Calculated properties

PET-MAD-S 1.6+D3(BJ) (machine-learned potential) run on Al2ScGaO6 (R3) finished: volume of the unit cell (hexagonal axes, Z = 3) = 284.4 Å³
DFT (PBEsol) run on Co3Ni (Pm-3m) finished: volume of the unit cell (Z = 1) = 41.50 Å³, volume per atom = 10.38 Å³